| Compound | Space group | Case | Method | Mean atomic volume [Å³/atom] |
|---|---|---|---|---|
| tetragonal Na2CuAsS4 | I-42m | - | WC | 22.6 |
| rhombohedral BaTa2As2O11 | R-3m | - | r2SCAN+D3(BJ) | 15.4 |
| orthorhombic FeSnPb | Ima2 | spins alternating (110) planes | DFT-r2SCAN | 21.2 |
| triclinic Sn3Ge3Cl16 | P1 | - | rVV10 | 26.0 |